Formula & Space group & Method & Remark & Result \\
\hline
K2HfCl6 & R-3 & r2SCAN meta-GGA & - & magnetic moment 0.00 μB per formula unit \\
Sc2Cu2In & P4/mbm & r2SCAN meta-GGA & - & total magnetic moment per formula unit 0.00 μ_B \\
ZrTi2Si & P4/mmm & r2SCAN meta-GGA & the magnetic order is undecided & total spin moment 0.2 μB/formula unit \\
Fe$_{2}$GdB$_{2}$ & I4/mmm, tetragonal & HSE06 hybrid DFT & - & magnetic moment 9.54 μB per formula unit \\
PbCoFeCr & F$\bar{4}$3m, cubic & SCAN & doubtful: the cells may be in different spin or electronic states, so their differences needn't come from the stated change; another spin order may be lower & magnetic moment per formula unit 4.94 μB \\
Ni$_{4}$Pt$_{2}$CoFe & P$\bar{4}$m2, tetragonal & GGA-PBEsol & another spin order may be lower & magnetic moment per formula unit 7.82 μB \\
GaInMn$_{2}$La$_{6}$S$_{14}$ & P3, trigonal & GGA-PBEsol & not the ground state & magnetic moment per formula unit 10.00 μB \\
KCaLaO$_{2}$F$_{4}$ & Cm, monoclinic & GGA-PBEsol & - & net moment 0.00 μB/formula unit \\
Bi$_{2}$WO$_{10}$Te$_{2}$ & C2/c, monoclinic & HSE06+D3 & - & magnetic moment 0.00 μB/formula unit \\
NbTlI$_{2}$Br$_{4}$ & P1, triclinic & r2SCAN+rVV10 & - & net magnetic moment 0.00 μB/formula unit \\
Co$_{14}$LaB$_{2}$ & I4/mmm, tetragonal & r2SCAN meta-GGA & the magnetic order is undecided & magnetic moment 0.00 μB/formula unit \\
AgInTe2 & I-42d & r2SCAN meta-GGA & - & net magnetic moment 0.00 μB/formula unit \\